First-principles data

HSE gives InSc3S6 (space group R3, No. 146) a unit cell volume (hexagonal axes) of 642.0 Å³ and a number of formula units Z of 3. r²SCAN gives SnSrN2 (space group R-3m, No. 166) a unit cell volume (hexagonal axes, 12 atoms) of 173.5 Å³ and a volume per atom of 14.46 Å³. r2SCAN+D3(BJ) predicts that InBiO4 (space group Cmmm) has a unit cell volume (12 atoms) of 159.0 Å³ and a volume per atom of 13.25 Å³. vdW-DF3-opt2 gives Ag2CaGeCl6 (space group R3) a unit cell volume (hexagonal axes, Z = 3) of 740.8 Å³ and a volume per atom of 24.69 Å³.